Task: estimate the r2SCAN with spin–orbit coupling result for orthorhombic palladium diselenide (Pbca) (remark: The undoped crystal's own electrons and holes change the coefficient by 10 μV/K or more up to 10²⁰ per cm³ at 300 K, up to 10²⁰ at 600 K and up to 10²⁰ at 900 K, and the second set's often at heavier doping and lower temperature too. Those values, of which some even have their sign reversed, hang on the overlap, and on giving electrons and holes the same relaxation time. r2SCAN can close a real gap. HSE06 gives these bands a gap of 0.57 eV).
Answer: relaxation-time-normalized electrical conductivity of the undoped crystal parallel to the a axis at 300 K 2.1 ×10¹⁸ per Ω m s, relaxation-time-normalized electrical conductivity of the undoped crystal parallel to the a axis at 600 K 5.1 ×10¹⁸ per Ω m s, relaxation-time-normalized electrical conductivity of the undoped crystal parallel to the a axis at 900 K 8.2 ×10¹⁸ per Ω m s, intrinsic b-axis conductivity normalised by the relaxation time τ at 300 K 2.8 ×10¹⁸ per Ω m s, intrinsic b-axis conductivity normalised by the relaxation time τ at 600 K 6.8 ×10¹⁸ per Ω m s and intrinsic b-axis conductivity normalised by the relaxation time τ at 900 K 11 ×10¹⁸ per Ω m s

Q: What does r2SCAN with spin–orbit coupling give for AgBiSeS (P63mc) (remark: The undoped crystal's own electrons and holes change the coefficient by 10 μV/K or more up to 10¹⁹ per cm³ at 600 K and up to 10²⁰ at 900 K, and the second set's often at heavier doping and lower temperature too. Those values, of which some even have their sign reversed, hang on the gap, and on giving electrons and holes the same relaxation time. r2SCAN usually makes a gap too narrow. HSE06 gives these bands a gap of 0.85 eV)?
A: The relaxation-time-normalized electrical conductivity of the undoped crystal parallel to the a axis at 600 K is 0.065 ×10¹⁸ per Ω m s, the relaxation-time-normalized electrical conductivity of the undoped crystal parallel to the a axis at 900 K is 0.73 ×10¹⁸ per Ω m s, the intrinsic σ/τ along c at 600 K is 0.0078 ×10¹⁸ per Ω m s and the intrinsic σ/τ along c at 900 K is 0.092 ×10¹⁸ per Ω m s.

Q: What does r2SCAN with spin–orbit coupling give for CdGeAsP (I212121) (remark: The undoped crystal's own electrons and holes change the coefficient by 10 μV/K or more up to 10¹⁸ per cm³ at 900 K, and the second set's often at heavier doping and lower temperature too. Those values hang on the gap, and on giving electrons and holes the same relaxation time. r2SCAN usually makes a gap too narrow. HSE06 gives these bands a gap of 1.07 eV)?
A: The intrinsic conductivity per unit relaxation time (σ/τ) at T = 600 K is 0.0046 ×10¹⁸ per Ω m s and the intrinsic conductivity per unit relaxation time (σ/τ) at T = 900 K is 0.075 ×10¹⁸ per Ω m s.

Q: What does HSE06 with spin–orbit coupling give for MgZn2As2 (P-3m1)?
A: The relaxation-time-normalized electrical conductivity of the undoped crystal parallel to the a axis at 300 K is 3.3e-05 ×10¹⁸ per Ω m s, the relaxation-time-normalized electrical conductivity of the undoped crystal parallel to the a axis at 600 K is 0.029 ×10¹⁸ per Ω m s, the relaxation-time-normalized electrical conductivity of the undoped crystal parallel to the a axis at 900 K is 0.36 ×10¹⁸ per Ω m s, the intrinsic σ/τ along c at 300 K is 3.6e-05 ×10¹⁸ per Ω m s, the intrinsic σ/τ along c at 600 K is 0.031 ×10¹⁸ per Ω m s and the intrinsic σ/τ along c at 900 K is 0.37 ×10¹⁸ per Ω m s.

Q: What does r2SCAN with spin–orbit coupling give for Ag3TaTe4 (P-43m)?
A: The intrinsic conductivity per unit relaxation time (σ/τ) at T = 900 K is 0.0032 ×10¹⁸ per Ω m s.

Task: estimate the HSE06 with spin–orbit coupling result for Mg2Si2As3P (C2).
Answer: intrinsic conductivity per unit relaxation time (σ/τ) at T = 900 K 5.5e-05 ×10¹⁸ per Ω m s

Q: What does HSE06 with spin–orbit coupling give for HgCdTe2 (P3m1)?
A: The relaxation-time-normalized electrical conductivity of the undoped crystal parallel to the a axis at 300 K is 0.0012 ×10¹⁸ per Ω m s, the relaxation-time-normalized electrical conductivity of the undoped crystal parallel to the a axis at 600 K is 0.094 ×10¹⁸ per Ω m s, the relaxation-time-normalized electrical conductivity of the undoped crystal parallel to the a axis at 900 K is 0.47 ×10¹⁸ per Ω m s, the intrinsic σ/τ along c at 300 K is 0.0011 ×10¹⁸ per Ω m s, the intrinsic σ/τ along c at 600 K is 0.083 ×10¹⁸ per Ω m s and the intrinsic σ/τ along c at 900 K is 0.41 ×10¹⁸ per Ω m s.

Task: estimate the r2SCAN with spin–orbit coupling result for IrSi3P3 (P21).
Answer: intrinsic conductivity per unit relaxation time (σ/τ) at T = 900 K 0.00065 ×10¹⁸ per Ω m s

Task: estimate the HSE06 with spin–orbit coupling result for silver metagermanate (Cmc21).
Answer: relaxation-time-normalized electrical conductivity of the undoped crystal parallel to the a axis at 600 K 5.4e-05 ×10¹⁸ per Ω m s, relaxation-time-normalized electrical conductivity of the undoped crystal parallel to the a axis at 900 K 0.0049 ×10¹⁸ per Ω m s, intrinsic b-axis conductivity normalised by the relaxation time τ at 600 K 6.8e-05 ×10¹⁸ per Ω m s, intrinsic b-axis conductivity normalised by the relaxation time τ at 900 K 0.0065 ×10¹⁸ per Ω m s, intrinsic σ/τ along c at 600 K 6e-05 ×10¹⁸ per Ω m s and intrinsic σ/τ along c at 900 K 0.0057 ×10¹⁸ per Ω m s

Task: estimate the r2SCAN with spin–orbit coupling result for Ba2HfS4 (I4/mmm) (remark: The undoped crystal's own electrons and holes change the coefficient by 10 μV/K or more up to 10¹⁸ per cm³ at 900 K, and the second set's often at heavier doping and lower temperature too. Those values hang on the gap, and on giving electrons and holes the same relaxation time. r2SCAN usually makes a gap too narrow. HSE06 gives these bands a gap of 1.62 eV).
Answer: relaxation-time-normalized electrical conductivity of the undoped crystal parallel to the a axis at 600 K 0.00031 ×10¹⁸ per Ω m s, relaxation-time-normalized electrical conductivity of the undoped crystal parallel to the a axis at 900 K 0.023 ×10¹⁸ per Ω m s, intrinsic σ/τ along c at 600 K 6.8e-05 ×10¹⁸ per Ω m s and intrinsic σ/τ along c at 900 K 0.0038 ×10¹⁸ per Ω m s

Task: estimate the HSE06 with spin–orbit coupling result for germanium ditelluride (I-42d).
Answer: intrinsic conductivity per unit relaxation time (σ/τ) at T = 300 K 9.7e-06 ×10¹⁸ per Ω m s, intrinsic conductivity per unit relaxation time (σ/τ) at T = 600 K 0.0099 ×10¹⁸ per Ω m s and intrinsic conductivity per unit relaxation time (σ/τ) at T = 900 K 0.14 ×10¹⁸ per Ω m s

Q: What does HSE06 with spin–orbit coupling give for BeZnGe2As4 (I-42m)?
A: The relaxation-time-normalized electrical conductivity of the undoped crystal parallel to the a axis at 300 K is 0.00085 ×10¹⁸ per Ω m s, the relaxation-time-normalized electrical conductivity of the undoped crystal parallel to the a axis at 600 K is 0.095 ×10¹⁸ per Ω m s, the relaxation-time-normalized electrical conductivity of the undoped crystal parallel to the a axis at 900 K is 0.63 ×10¹⁸ per Ω m s, the intrinsic σ/τ along c at 300 K is 0.00069 ×10¹⁸ per Ω m s, the intrinsic σ/τ along c at 600 K is 0.080 ×10¹⁸ per Ω m s and the intrinsic σ/τ along c at 900 K is 0.54 ×10¹⁸ per Ω m s.